At the r2SCAN+rVV10 level, monoclinic C₄H₃CuI₂N₂ (P2₁/c, no. 14) shows an elastic constant (C44) of 5.0 GPa, an elastic constant (C55) of 3.1 GPa, an elastic constant (C66) of 5.0 GPa, an elastic constant (C15) of 0.7 GPa, an elastic constant (C25) of 0.0 GPa and an elastic constant (C35) of 1.7 GPa.